## MoNi5 (#189)
r2SCAN results
colour CIELAB (L*): 84
colour CIELAB (a*): -1
colour CIELAB (b*): -4
colour CIELAB (C*): 4

## CaGa3La2Pd4 (#115)
r2SCAN results
colour CIELAB (L*): 75
colour CIELAB (a*): -3
colour CIELAB (b*): 8
colour CIELAB (C*): 9

## AuPd4Se (#15)
r2SCAN results
colour CIELAB (L*): 81
colour CIELAB (a*): 0.00
colour CIELAB (b*): 3
colour CIELAB (C*): 3

## NbRu3V2 (#123)
r2SCAN results
colour CIELAB (L*): 83
colour CIELAB (a*): 1
colour CIELAB (b*): -2
colour CIELAB (C*): 2